First-principles data

HfO2 in Pca21, No. 29, vacant O site (VO), site at 0.13 0.43 0.36, multiplicity 4, Wyckoff letter a; r2SCAN with HSE06 band edges (remark: further charges may be stable); transition level above valence band (+2/+1): 3.59 eV; transition level below conduction band (+2/+1): 2.49 eV; transition level above valence band (+1/0): 4.10 eV; transition level below conduction band (+1/0): 1.98 eV
Ga2TeSe2 in I41md, F on Se's site; r2SCAN+rVV10 with HSE06 band edges; transition level above valence band (+1/-1): 1.23 eV; transition level below conduction band (+1/-1): 1.30 eV